Formula & Symmetry & Functional & Result \\
\hline
wurtzite gallium antimonide & - & vdW-DF-cx & cell volume 118.4 Å³; number of atoms in the cell 4; volume per atom 29.60 Å³ \\
In2Ga3NAs4 & R3m & SG4 & unit cell volume (hexagonal axes, Z = 3) 661.8 Å³ \\
calcium lead telluride (Ca$_{3}$PbTe$_{4}$) & No. 221 & r2SCAN+rVV10 & unit cell volume 261.8 Å³; number of formula units Z 1 \\
tantalum niobium nitride (Ta$_{3}$NbN$_{4}$) & No. 15 & PET-OMat-S (machine-learned potential) & conventional cell volume (32 atoms) 345.4 Å³; volume per atom 10.79 Å³ \\
Ni-Cu-Zn compound NiCuZn$_{2}$ & No. 225 & DFT-r2SCAN & unit-cell volume (Z = 4) 191.8 Å³ \\
Pb$_{3}$ScAl$_{3}$O$_{6}$(PO$_{4}$)$_{2}$ & No. 150 & r2SCAN+rVV10 & cell volume V 300.4 Å³; number of atoms in the cell 23; volume per atom 13.06 Å³ \\
Ni-Pt-Al compound Ni$_{2}$PtAl$_{3}$ & No. 156 & MACE-MPA-0 (machine-learned potential) & cell volume 82.41 Å³; number of formula units Z 1 \\
Cd4Se2STe & Pmm2 & DFT (LDA) & unit-cell volume 219.3 Å³; number of formula units Z 1 \\